First-principles data

Within r2SCAN+rVV10, HgTe (space group #64) is found to have a total moment μ_tot of 0.00 μB per formula unit.

Within r2SCAN+rVV10, Cu2In2Se3S (space group #5) is found to have a magnetic moment per formula unit of 0.00 μB.